Simulation summary

Compound; Symmetry; Theory; Result
rhombohedral CdCl2; R-3m, No. 166; MACE-MPA-0 (a learned potential that was trained on PBE), at its own relaxed structure and not DFT's; "volume of the unit cell (hexagonal axes, 9 atoms) 267.8 Å³; volume per atom 29.76 Å³"
cubic Be5Ru; F-43m, No. 216; r2SCAN; volume of the unit cell (24 atoms) 209.8 Å³
cubic Ti; Fm-3m, No. 225; PET-OMat-S (machine-learned potential); "cell volume (4 atoms) 68.94 Å³; volume per atom 17.23 Å³"
NaBa2Cu3S5; C2/m; rVV10; unit cell volume (44 atoms) 958.8 Å³
Zr2Zn; I4/mmm; WC; "volume of the conventional unit cell (6 atoms) 118.2 Å³; volume per atom 19.70 Å³"
tetragonal Ag2Cu; I4/mmm, No. 139; r2SCAN; conventional cell volume (Z = 6) 276.1 Å³
tetragonal KRbCl2; P4/mmm, No. 123; r2SCAN; "unit cell volume 135.5 Å³; number of atoms in the cell 4; volume per atom 33.86 Å³"
half-Heusler MgLiAs; -; r2SCAN; volume of the conventional unit cell (Z = 4) 234.2 Å³
Rb2PbZnBr6; C2/m; r2SCAN+rVV10; volume of the conventional unit cell (20 atoms) 634.8 Å³
MgIn2O4; Imma; r2SCAN; "volume of the unit cell (28 atoms) 351.1 Å³; volume per atom 12.54 Å³"
rhombohedral YScO3; R-3, No. 148; mBEEF; "unit cell volume (hexagonal axes) 397.6 Å³; number of atoms in the cell 30; volume per atom 13.25 Å³"
monoclinic Sc2STeSe; P2/m, No. 10; r2SCAN+rVV10; "unit-cell volume 246.4 Å³; number of atoms in the cell 10"